DFT results

With r2SCAN, we obtain for GaY (space group Cmcm, #63) a spectral width of the hyperbolic region of 0.00 eV, a chroma √(a*² + b*²) of 6, a CIE L* of 72, a color coordinate a* of 0.00, a b* of 6 and a lowest plasma energy Ep over electric-field directions of 2.60 eV.
Calculations on In4CdSb4S (space group R3m, #160) with r2SCAN+rVV10 yield a spectral width of the hyperbolic region of 0.00 eV, a chroma √(a*² + b*²) of 5, a CIE L* of 70, a color coordinate a* of 1, a b* of 5 and a solar absorptance of a flat surface of 63 %.
Calculations on Ir4GeP (space group P4/mmm, #123) with r2SCAN yield a spectral width of the hyperbolic region of 0.00 eV, a chroma √(a*² + b*²) of 14, a CIE L* of 71, a color coordinate a* of 13, a b* of -3 and a lowest plasma energy Ep over electric-field directions of 7.79 eV.
With r2SCAN, we obtain for AuScSi (space group P-6m2, #187) a spectral width of the hyperbolic region of 0.00 eV, a chroma √(a*² + b*²) of 1, a CIE L* of 77, a color coordinate a* of 1, a b* of 0.00 and a solar absorptance of a flat surface of 47 %.
With r2SCAN, we obtain for AlAg2Mg2 (space group I4mm, #107) a spectral width of the hyperbolic region of 0.00 eV, a chroma √(a*² + b*²) of 2, a CIE L* of 89, a color coordinate a* of 1, a b* of -1 and a lowest plasma energy Ep over electric-field directions of 6.27 eV.
With r2SCAN, we obtain for NiMg2Y (space group Cmcm, #63) a spectral width of the hyperbolic region of 0.00 eV, a chroma √(a*² + b*²) of 4, a CIE L* of 84, a color coordinate a* of -1, a b* of -3 and a lowest plasma energy Ep over electric-field directions of 2.84 eV.
With r2SCAN+rVV10, we obtain for AcLiSb2S (space group P4/nmm, #129) a spectral width of the hyperbolic region of 2.26 eV, a chroma √(a*² + b*²) of 11, a CIE L* of 82, a color coordinate a* of -4, a b* of 11 and a lowest plasma energy Ep over electric-field directions of 1.42 eV.
With r2SCAN, we obtain for Ti2SnC MAX phase (space group P63/mmc) a spectral width of the hyperbolic region of 0.00 eV, a chroma √(a*² + b*²) of 2, a CIE L* of 75, a color coordinate a* of -2, a b* of 0.00 and a lowest plasma energy Ep over electric-field directions of 3.27 eV.
With r2SCAN, we obtain for CrB4 (space group Pnnm) a spectral width of the hyperbolic region of 0.00 eV, a chroma √(a*² + b*²) of 6, a CIE L* of 72, a color coordinate a* of 3, a b* of -5 and a lowest plasma energy Ep over electric-field directions of 1.28 eV.
Calculations on Ca2Ge (dicalcium germanide) (space group P63/mmc, #194) with r2SCAN+rVV10 yield a spectral width of the hyperbolic region of 0.00 eV, a chroma √(a*² + b*²) of 4, a CIE L* of 77, a color coordinate a* of -2, a b* of -3 and a solar absorptance of a flat surface of 55 %.
Calculations on MnIrGa (space group I-4m2) with r2SCAN yield a spectral width of the hyperbolic region of 0.00 eV, a chroma √(a*² + b*²) of 4, a CIE L* of 81, a color coordinate a* of -3, a b* of 2 and a lowest plasma energy Ep over electric-field directions of 1.72 eV.
Calculations on In4Pt4Na (space group R-3m, #166) with r2SCAN yield a spectral width of the hyperbolic region of 0.00 eV, a chroma √(a*² + b*²) of 15, a CIE L* of 83, a color coordinate a* of 2, a b* of 15 and a lowest plasma energy Ep over electric-field directions of 4.97 eV.
With r2SCAN, we obtain for Zr3CTe (space group Cmcm, #63) a spectral width of the hyperbolic region of 0.00 eV, a chroma √(a*² + b*²) of 8, a CIE L* of 75, a color coordinate a* of 3, a b* of 8 and a lowest plasma energy Ep over electric-field directions of 2.00 eV.
With r2SCAN, we obtain for IrLu2Li (space group Fm-3m, #225) a spectral width of the hyperbolic region of 0.00 eV, a chroma √(a*² + b*²) of 0.00, a CIE L* of 67, a color coordinate a* of 0.00, a b* of 0.00 and a lowest plasma energy Ep over electric-field directions of 4.37 eV.
Calculations on Al2Mg (space group I4/mmm, #139) with r2SCAN yield a spectral width of the hyperbolic region of 0.00 eV, a chroma √(a*² + b*²) of 1, a CIE L* of 95, a color coordinate a* of -1, a b* of 0.00 and a lowest plasma energy Ep over electric-field directions of 8.94 eV.
Calculations on ThMo2SiC (space group Cmcm) with r2SCAN yield a spectral width of the hyperbolic region of 0.00 eV, a chroma √(a*² + b*²) of 2, a CIE L* of 77, a color coordinate a* of 2, a b* of 2 and a lowest plasma energy Ep over electric-field directions of 2.25 eV.
Calculations on Cu3Sc2KP4 (space group P3m1, #156) with r2SCAN+rVV10 yield a spectral width of the hyperbolic region of 0.21 eV, a chroma √(a*² + b*²) of 5, a CIE L* of 65, a color coordinate a* of -2, a b* of 4 and a lowest plasma energy Ep over electric-field directions of 0.12 eV.
Calculations on HgMg2 (space group I41/amd, #141) with r2SCAN yield a spectral width of the hyperbolic region of 0.00 eV, a chroma √(a*² + b*²) of 1, a CIE L* of 93, a color coordinate a* of -1, a b* of 0.00 and a lowest plasma energy Ep over electric-field directions of 6.24 eV.
With r2SCAN, we obtain for Pt2Na3B (space group P4/mbm, #127) a spectral width of the hyperbolic region of 0.21 eV, a chroma √(a*² + b*²) of 18, a CIE L* of 65, a color coordinate a* of -3, a b* of 18 and a lowest plasma energy Ep over electric-field directions of 2.77 eV.
Calculations on Rh2Si (space group Pnma, #62) with r2SCAN yield a spectral width of the hyperbolic region of 0.00 eV, a chroma √(a*² + b*²) of 5, a CIE L* of 80, a color coordinate a* of 0.00, a b* of 5 and a solar absorptance of a flat surface of 39 %.
With r2SCAN+rVV10, we obtain for AlGa3Pt2 (space group Pn-3m, #224) a spectral width of the hyperbolic region of 0.00 eV and a lowest plasma energy Ep over electric-field directions of 8.03 eV.
With r2SCAN, we obtain for Au2Mg (space group Cmcm, #63) a spectral width of the hyperbolic region of 0.00 eV, a chroma √(a*² + b*²) of 8, a CIE L* of 89, a color coordinate a* of 0.00, a b* of 8 and a lowest plasma energy Ep over electric-field directions of 6.55 eV.
Calculations on Ga2Ni6B (space group Fm-3m, #225) with r2SCAN yield a spectral width of the hyperbolic region of 0.00 eV, a chroma √(a*² + b*²) of 16, a CIE L* of 81, a color coordinate a* of -1, a b* of 16 and a lowest plasma energy Ep over electric-field directions of 3.59 eV.
With r2SCAN, we obtain for SrPdGa3 (space group Cmcm) a spectral width of the hyperbolic region of 0.00 eV, a chroma √(a*² + b*²) of 11, a CIE L* of 82, a color coordinate a* of -1, a b* of 11 and a lowest plasma energy Ep over electric-field directions of 3.66 eV.